Simulation summary

Within r²SCAN, Al3C (P3, #143) is found to have a volume of the conventional unit cell of 1083 Å³, a number of formula units Z of 20 and a volume per atom of 13.54 Å³.
silicon carbide (SiC) (P3m1, #156) was studied in PW91, where its cell volume V (10 atoms) equals 106.5 Å³ and its volume per atom equals 10.65 Å³.
Within r2SCAN+rVV10, Cs3SmTb2Te6 (C2/m) is found to have a volume of the conventional unit cell (Z = 2) of 944.4 Å³.
Within r2SCAN+U, V5O6 (R-3) is found to have a unit cell volume (hexagonal axes) of 338.9 Å³ and a number of atoms in the cell of 33.
Within GGA-PBEsol, Ba4Se3O (Pm-3m) is found to have a conventional cell volume (Z = 1) of 261.3 Å³.
tetragonal sodium thiophosphate (P-42_1c, #114) was studied in GGA-PBEsol, where its volume of the conventional unit cell (16 atoms) equals 332.8 Å³ and its volume per atom equals 20.80 Å³.
CsPt5SnTe2 (Cmcm, #63) was studied in r²SCAN, where its unit-cell volume (36 atoms) equals 831.2 Å³ and its volume per atom equals 23.09 Å³.
YFe2Ni2 (I4/mmm, #139) was studied in GGA-PBE, where its cell volume equals 152.9 Å³ and its number of atoms in the cell equals 10.
CSe2 (C2221) was studied in r²SCAN, where its cell volume V equals 503.6 Å³ and its number of atoms in the cell equals 24.
Ca3SiSe (Imma, #74) was studied in GGA-PBEsol, where its unit cell volume (20 atoms) equals 597.8 Å³.
Within r²SCAN, SrZrCu2Zn2 (P-3m1, #164) is found to have a volume of the conventional unit cell of 119.0 Å³ and a number of atoms in the cell of 6.
Within vdW-DF-cx, Zn3Al (Cmmm) is found to have a volume of the unit cell of 120.1 Å³ and a number of atoms in the cell of 8.